Calculated properties

* cuprite (Cu2O): rigid-ion Morse (force field) cell volume 77.88 Å³, number of formula units Z 2
* Y2Ga3AlN6 in Cm: DFT-r2SCAN volume of the unit cell 315.0 Å³, number of formula units Z 2
* Ag4Si in P-421c: PET-OMat-S (machine-learned potential) unit cell volume 178.2 Å³, number of formula units Z 2
* BVO4 in I-4: DFT-PBE unit-cell volume (12 atoms) 184.4 Å³
* Sr2La2O5 in P-3m1: DFT-r2SCAN volume of the conventional unit cell 920.2 Å³, number of atoms in the cell 54
* Sr2CaP2 in Cmc21: LAK unit cell volume (20 atoms) 607.8 Å³
* LiC in Immm: PET-MAD-S 1.6 (machine-learned potential) unit-cell volume (8 atoms) 94.05 Å³, volume per atom 11.76 Å³
* TiWO5 in I4mm: LDA+U cell volume 241.5 Å³, number of atoms in the cell 14
* 7M weberite Ca2Ta2O7: PBE+D3 unit cell volume (Z = 28) 3989 Å³, volume per atom 12.95 Å³
* PbSnSSe in R3m: PET-MAD-S 1.6 (machine-learned potential) volume of the unit cell (hexagonal axes, Z = 3) 325.3 Å³
* Heusler YAu2In: SevenNet-l3i5 (machine-learned potential) unit cell volume 344.7 Å³, number of formula units Z 4
* Ag2InSn in P21/m: DFT-r2SCAN unit-cell volume (8 atoms) 174.1 Å³